Simulation summary

Within MACE-MPA-0 (machine-learned potential), LiMg3Zn6Al2 intermetallic (No. 160) is found to have a unit-cell volume (hexagonal axes) of 607.2 Å³ and a number of atoms in the cell of 36.